We ran r2SCAN+rVV10 on YbTc2O8 in P-3m1, no. 164 and found that its wavelength of the dip in reflectivity is 670 nm and its reflectance at the local minimum of the reflection spectrum is 9 %.
When TaRuRhGe in I-4m2, no. 119 is calculated with r²SCAN, the wavelength of the dip in reflectivity is 490 nm and the reflectance at the local minimum of the reflection spectrum is 52 %.
We ran r²SCAN on MgHfCu2 in Fm-3m, no. 225 and found that its wavelength of the dip in reflectivity is 500 nm and its reflectance at the local minimum of the reflection spectrum is 37 %.
When CeAuCd in P-62m, no. 189 is calculated with r²SCAN, the wavelength of the dip in reflectivity is 520 nm and the reflectance at the local minimum of the reflection spectrum is 50 %.
When Sr2Mg4Au3Zn in P-4m2, no. 115 is calculated with r²SCAN, the wavelength of the dip in reflectivity is 670 nm and the reflectance at the local minimum of the reflection spectrum is 73 %.
We ran r²SCAN on CaPtSi in Pnma, no. 62 and found that its wavelength of the dip in reflectivity is 450 nm and its reflectance at the local minimum of the reflection spectrum is 34 %.
We ran r²SCAN on HfNi5Si in P4/mmm, no. 123 and found that its wavelength of the dip in reflectivity is 450 nm and its reflectance at the local minimum of the reflection spectrum is 54 %.
When BaCaAl4 in P-3m1 is calculated with r²SCAN, the wavelength of the dip in reflectivity is 550 nm and the reflectance at the local minimum of the reflection spectrum is 55 %.
When Ni2ZrSb in P63/mmc, no. 194 is calculated with r²SCAN, the wavelength of the dip in reflectivity is 510 nm and the reflectance at the local minimum of the reflection spectrum is 44 %.
We ran r²SCAN on Sc3AlB4 in Pmmm, no. 47 and found that its wavelength of the dip in reflectivity is 580 nm and its reflectance at the local minimum of the reflection spectrum is 41 %.
When NbPd5Cu2 in I4/mmm, no. 139 is calculated with r²SCAN, the wavelength of the dip in reflectivity is 600 nm and the reflectance at the local minimum of the reflection spectrum is 60 %.
We ran r²SCAN on ZrWSi in Pnma, no. 62 and found that its wavelength of the dip in reflectivity is 400 nm and its reflectance at the local minimum of the reflection spectrum is 46 %.